| Formula | Symmetry | Theory | Result |
|---|---|---|---|
| ScGa₄AlN₆ | P3m1, No. 156 | OFR2 | unit-cell volume (Z = 1) 140.6 Å³; volume per atom 11.72 Å³ |
| Nb₂AsP | Pc, No. 7 | PET-MAD-S 1.6 (machine-learned potential) | volume of the conventional unit cell 134.1 Å³; number of formula units Z 2; volume per atom 16.76 Å³ |
| PbZn₂S₂ | P3m1, No. 156 | GGA-PBEsol | volume of the unit cell (Z = 2) 223.2 Å³ |
| TiPtS₄ | P2/m, No. 10 | rev-vdW-DF2 | unit cell volume 113.5 Å³; number of atoms in the cell 6 |
| LaRh₂Ge₇ | P4mm, No. 99 | r²SCAN | cell volume V 407.0 Å³; number of formula units Z 2; volume per atom 20.35 Å³ |
| Sc₂ZrO₄S | P6₃/mmc, No. 194 | GGA-PBE | unit cell volume (Z = 2) 204.8 Å³; volume per atom 12.80 Å³ |
| K₃TaPoSe₃ | R3m, No. 160 | r²SCAN+rVV10 | unit-cell volume (hexagonal axes) 813.8 Å³; number of atoms in the cell 24 |
| MoTc₂Si | Fm3̄m, No. 225 | GGA-PBE | volume of the conventional unit cell 225.9 Å³; number of formula units Z 4 |